First-principles data

1. C₇H₅NO₅ (space group P1̄), +0.8% (100) biaxial strain: rVV10 hole mass (harmonic mean over directions) 2.781 m_e, energy relative to the unstrained cell 0.094 meV/atom, mean in-plane stress, positive in tension 0.203 GPa
2. MgHgZn₂Te₄ (space group P4̄m2): M11-L hole mass (harmonic mean over directions) 0.404 m_e